Within r2SCAN+rVV10, orthorhombic Na<sub>4</sub>Sr<sub>3</sub>As<sub>4</sub> [Immm, no. 71] is found to have an electron mass (along b) of 0.23 m_e, an electron mass (along a) of 0.88 m_e and an electron mass (along c) of 6.9 m_e.
triclinic Na<sub>2</sub>Mg(SeO<sub>4</sub>)<sub>2</sub>·2H<sub>2</sub>O [P-1, no. 2] was studied in DFT-r2SCAN, where its quadrupole coupling size (Mg) equals 6.69 MHz, its highest NQR line (Mg) equals 1.91 MHz, its field gradient Vzz (Se) equals -2.96 ×10²¹ V/m² and its field gradient's asymmetry (Se) equals 0.34.
tetragonal Nb<sub>2</sub>MoCu [P4/mmm, no. 123] was studied in DFT-PBEsol, where its resistivity from phonons at 300 K (in the basal plane) equals 23.57 μΩ cm, its resistivity from phonons at 300 K (along c) equals 21.96 μΩ cm, its electron-phonon coupling constant λ equals 0.565 and its electrons' mean free path at 300 K equals 4.432 nm.
Within r2SCAN+U, monoclinic CoTi<sub>2</sub>O<sub>2</sub>(PO<sub>4</sub>)<sub>2</sub> [P2<sub>1</sub>/c, no. 14] is found to have a mean Bader charge (Co) of 1.48 e, a mean Bader charge (Ti) of 2.42 e, a mean Bader charge (P) of 3.91 e and a mean Bader charge (O) of -1.41 e.
Within G₀W₀@r2SCAN, tetragonal KInTe<sub>2</sub> [I4/mcm, no. 140] is found to have a least direct gap by G0W0 from r2SCAN of 2.54 eV and an excess of the least direct gap over the band gap by G0W0 from r2SCAN of 0.23 eV.
rhombohedral GdYP<sub>2</sub> [R-3m, no. 166] was studied in DFT-r2SCAN, where its net magnetic moment equals 1.75 μB per atom.
Within DFT-r2SCAN, tetragonal La<sub>2</sub>Pt<sub>4</sub>AgZn<sub>3</sub> [P-4m2, no. 115] is found to have an interband ε2 (0.5 eV) of 69, an interband ε2 (0.75 eV) of 48, an interband ε2 (1 eV) of 42, an interband ε2 (1.25 eV) of 29, an interband ε2 (1.5 eV) of 23 and an interband ε2 (2 eV) of 15.
Within DFT-r2SCAN, hexagonal MgCu<sub>2</sub>Al [P6<sub>3</sub>/mmc, no. 194] is found to have a calculated band gap of 0.00 eV.
monoclinic Sr<sub>2</sub>GaAsN [P2<sub>1</sub>/m, no. 11] was studied in DFT-r2SCAN, where its quadrupole coupling size (As) equals 68.8 MHz, its highest NQR line (As) equals 35.7 MHz, its field gradient Vzz (N) equals 2.99 ×10²¹ V/m², its field gradient's asymmetry (N) equals 0.59, its quadrupole coupling size (N) equals 1.48 MHz and its highest NQR line (N) equals 1.33 MHz.
orthorhombic SrIr<sub>2</sub>Zn<sub>5</sub> [Immm, no. 71] was studied in DFT-r2SCAN, where its elastic constant (C11) equals 97.5 GPa, its elastic constant (C12) equals 34.9 GPa, its elastic constant (C13) equals 14.3 GPa, its elastic constant (C22) equals 113 GPa, its elastic constant (C23) equals 28.7 GPa and its elastic constant (C33) equals 90.0 GPa.
Within DFT-HSE06, tetragonal CaPd<sub>4</sub>Sn<sub>2</sub>(101) [I4/mcm, no. 140] (t<sub>film</sub> = 11.6 Å) is found to have a work function of 4.07 eV.
nickeline (NiAs) [P6<sub>3</sub>/mmc, no. 194] was studied in DFT-PBEsol, where its calculated band gap equals 0.00 eV. When it is measured, the band gap is 0 eV (niccolite, metallic, no gap).